DFT results

| Compound | Space group | Theory | Result |
|---|---|---|---|
| CrAgO2 | #13 | r2SCAN+U | rms displacement of O along the a axis at 298 K 0.072 Å; √⟨u_b²⟩ of O at 298 K 0.072 Å; square root of the c-axis mean-square displacement (MSD) of O at 298 K 0.072 Å |
| AlInSrTe4 | #125 | r2SCAN+rVV10 | square root of the c-axis mean-square displacement (MSD) of Sr at 298 K 0.155 Å; rms vibrational amplitude of strontium in a direction perpendicular to c at 298 K 0.124 Å; square root of the c-axis mean-square displacement (MSD) of In at 298 K 0.094 Å; rms vibrational amplitude of indium in a direction perpendicular to c at 298 K 0.135 Å; square root of the c-axis mean-square displacement (MSD) of Al at 298 K 0.106 Å; rms vibrational amplitude of aluminum in a direction perpendicular to c at 298 K 0.123 Å |